Simulation summary

FeTeS (space group Pmn21)
functional: PBEsol
unit-cell volume: 100.4 Å³
number of formula units Z: 2
volume per atom: 16.73 Å³

VMo3Au2 (space group P1)
functional: PET-MAD-S 1.6 (machine-learned potential)
unit-cell volume (6 atoms): 95.71 Å³

CoNiCu3 (space group Imm2)
functional: SevenNet-0 (machine-learned potential)
unit-cell volume (Z = 2): 114.4 Å³

Sc5AsTe4 (space group Immm)
functional: HSE06
unit-cell volume: 483.0 Å³
number of formula units Z: 2

Rb6AtCl5 (space group C2/m)
functional: r2SCAN+rVV10
unit-cell volume (24 atoms): 907.0 Å³
volume per atom: 37.79 Å³

ScZnAuC2 (space group P-4m2)
functional: PBE
unit-cell volume: 76.35 Å³
number of formula units Z: 1

Sn3Ge3N8 (space group R-3m)
functional: SevenNet-0 (machine-learned potential)
unit-cell volume (hexagonal axes): 502.8 Å³
number of formula units Z: 3

TaPt2Si3 (space group Pmc2_1)
functional: LDA
unit-cell volume (Z = 2): 178.8 Å³
volume per atom: 14.90 Å³

In2GaAlP4 (space group P3m1)
functional: PET-MAD-S 1.6 (machine-learned potential)
unit-cell volume: 184.1 Å³
number of atoms in the cell: 8

Zr4NbRu5 (space group P4/mmm)
functional: r2SCAN
unit-cell volume: 169.6 Å³
number of atoms in the cell: 10

CsBr3 (space group R-3m)
functional: LDA
unit-cell volume (hexagonal axes): 396.8 Å³
number of atoms in the cell: 12
volume per atom: 33.07 Å³

Mg2Cd4SeTe5 (space group P3m1)
functional: GAM
unit-cell volume: 435.3 Å³
number of formula units Z: 1

α-PbO
functional: rVV10
unit-cell volume (Z = 2): 83.12 Å³

β-FeSO4
functional: r2SCAN+D4
unit-cell volume: 279.8 Å³
number of atoms in the cell: 24

Ba3GeO5 (space group R3m)
functional: r2SCAN
unit-cell volume (hexagonal axes): 1576 Å³
number of atoms in the cell: 81
volume per atom: 19.46 Å³

MoCo2 (space group Cmcm)
functional: HISS+SOC
unit-cell volume: 143.2 Å³
number of atoms in the cell: 12

TlBaBiSnTe5 (space group Cmc21)
functional: r2SCAN+rVV10
unit-cell volume (36 atoms): 1302 Å³
volume per atom: 36.17 Å³

Cs2Bi2ZnS5 (space group Pnma)
functional: r2SCAN+rVV10
unit-cell volume (40 atoms): 1174 Å³

LaAg4Cd8 (space group I4/mcm)
functional: PBEsol
unit-cell volume: 1111 Å³
number of formula units Z: 4

CuMnTe3 (space group P-1)
functional: r2SCAN
unit-cell volume: 249.9 Å³
number of atoms in the cell: 10

Mg2Sc2Pd5Pt7 (space group I-42m)
functional: MACE-MPA-0 (machine-learned potential)
unit-cell volume (Z = 2): 511.9 Å³

In2PAs (space group C2/m)
functional: HISS+SOC
unit-cell volume: 171.0 Å³
number of atoms in the cell: 8

NiCu6 (space group R-3)
functional: rMS-RPBEl
unit-cell volume (hexagonal axes): 237.6 Å³
number of atoms in the cell: 21

D022-TiGa3
functional: SevenNet-l3i5 (machine-learned potential)
unit-cell volume (Z = 2): 127.6 Å³